DFT results

formula & space group & functional & result \\
\hline
cubic ZrAg$_2$Sn & Fm$\bar{3}$m & HSE06 & volume of the conventional unit cell 315.7 Å³; number of formula units Z 4 \\
SnSi7 & I-42m & MACE-MPA-0 (machine-learned potential) & unit cell volume (16 atoms) 355.5 Å³ \\
Sn4Se5 & I4/m & MACE-MPA-0 (machine-learned potential) & conventional cell volume 501.6 Å³; number of atoms in the cell 18 \\
orthorhombic K$_2$PtAs$_2$ & Cmcm & r2SCAN & unit-cell volume (20 atoms) 563.4 Å³; volume per atom 28.17 Å³ \\
monoclinic Ag$_{24}$ReP$_{23}$S$_{24}$ & Cm & r2SCAN & unit cell volume (144 atoms) 3011 Å³; volume per atom 20.91 Å³ \\
CaY2CSb & P4/mmm & r2SCAN & cell volume (5 atoms) 117.4 Å³ \\
tetragonal In$_9$GaPb$_2$ & P4/mmm & BEEF-vdW & unit cell volume 347.9 Å³; number of formula units Z 1 \\
monoclinic W$_5$Te$_8$ & C2/m & r2SCAN & conventional cell volume 627.1 Å³; number of atoms in the cell 26 \\
rhombohedral Hf$_2$Zr$_2$C$_3$N & R$\bar{3}$m & optB88-vdW & unit cell volume (hexagonal axes, Z = 3) 304.5 Å³ \\
C14 WBe$_2$ & P6$_3$/mmc & PBEsol & unit cell volume 123.4 Å³; number of formula units Z 4; volume per atom 10.28 Å³ \\
trigonal C$_2$GeSi$_5$ & P3m1 & r2SCAN & conventional cell volume 119.8 Å³; number of formula units Z 1; volume per atom 14.98 Å³ \\
GeTiO3 & Pm-3m & PBEsol & cell volume (Z = 1) 56.61 Å³ \\
orthorhombic La$_2$Pd$_3$Cd & Pmc2$_1$ & r2SCAN & cell volume 270.4 Å³; number of atoms in the cell 12 \\
LaAg10Zn2 & C2/m & r2SCAN & volume of the conventional unit cell 480.0 Å³; number of atoms in the cell 26 \\
orthorhombic Ru$_3$Al$_2$Si & Cmmm & r2SCAN & volume of the unit cell 154.6 Å³; number of formula units Z 2 \\
tetragonal TaMnPt$_6$ & P4/mmm & PET-OMat-S (machine-learned potential) & volume of the unit cell (Z = 1) 124.8 Å³; volume per atom 15.60 Å³ \\
monoclinic Zr$_2$Ti$_3$Si$_4$ & P2$_1$/c & PBEsol & unit cell volume (Z = 2) 286.1 Å³; volume per atom 15.89 Å³ \\
monoclinic zirconium oxysulfate & C2/c & r2SCAN & volume of the conventional unit cell 773.9 Å³; number of atoms in the cell 56; volume per atom 13.82 Å³ \\
tetragonal Al$_2$SiSe & I$\bar{4}$2d & r2SCAN & unit cell volume (Z = 4) 374.9 Å³ \\
orthorhombic CsBaPS$_4$ & Pnma & r2SCAN+rVV10 & unit cell volume (28 atoms) 793.8 Å³ \\
monoclinic sodium digermanate & C2/m & PBEsol & conventional cell volume (18 atoms) 237.7 Å³; volume per atom 13.21 Å³ \\
monoclinic La$_3$O$_4$Br & Cm & r2SCAN & unit cell volume (Z = 2) 316.5 Å³ \\
monoclinic ordered CdZnSi$_{0.5}$Ge$_{0.5}$S$_4$ & C2/m & r2SCAN & volume of the conventional unit cell (28 atoms) 556.7 Å³ \\
hexagonal dinickel silicide & P$\bar{6}$2m & r2SCAN & volume of the conventional unit cell 96.48 Å³; number of atoms in the cell 9; volume per atom 10.72 Å³ \\
tetragonal TaNbSi$_2$P$_2$ & P4mm & r2SCAN & unit cell volume 90.78 Å³; number of formula units Z 1; volume per atom 15.13 Å³ \\
rutile nickel(II) fluoride & - & PBEsol & unit cell volume (Z = 2) 65.28 Å³ \\
LiInSe2 & Pna21 & r2SCAN+rVV10 & conventional cell volume (Z = 4) 414.7 Å³ \\
monoclinic SnGe$_2$SiO$_8$ & C2/m & LDA & unit cell volume 224.8 Å³; number of formula units Z 2 \\
monoclinic TiTaAl$_2$ & P2/m & HSE06 & cell volume (4 atoms) 67.48 Å³; volume per atom 16.87 Å³ \\
hexagonal LaPtP & P$\bar{6}$m2 & r2SCAN & unit-cell volume 63.68 Å³; number of formula units Z 1 \\
trigonal HfTaSi$_2$C$_4$ & P3m1 & HSE06 & unit-cell volume 101.3 Å³; number of formula units Z 1 \\
hexagonal Ni$_2$HgSn & P6mm & PBEsol & unit cell volume (Z = 3) 202.1 Å³ \\